DFT results

InRuO4 (P2_1/c)
functional: DFT (r2SCAN)
conventional cell volume: 140.6 Å³
number of atoms in the cell: 12

Ba2La2GeS3 (Pmma)
functional: DFT-PBEsol
unit cell volume (Z = 2): 466.6 Å³
volume per atom: 29.16 Å³

ScTi2B2N2 (P6_3/mmc)
functional: DFT (r2SCAN)
conventional cell volume (Z = 2): 133.7 Å³

MgPt5Pd2 (I4/mmm)
functional: DFT-PBEsol
volume of the conventional unit cell (Z = 2): 237.4 Å³

Ti5VRh6 (Immm)
functional: r2SCAN+D3(BJ)
conventional cell volume (Z = 2): 342.1 Å³

strontium orthoborate (Sr3(BO3)2) (R-3c)
functional: hybrid DFT (HSE06)
unit cell volume (hexagonal axes): 898.9 Å³
number of atoms in the cell: 66
volume per atom: 13.62 Å³

Sc17NbMo3O36 (P1)
functional: DFT (r2SCAN)
unit-cell volume: 642.4 Å³
number of formula units Z: 1
volume per atom: 11.27 Å³

TlBaCuS3 (Cmcm)
functional: DFT (r2SCAN)
volume of the conventional unit cell (Z = 4): 560.4 Å³
volume per atom: 23.35 Å³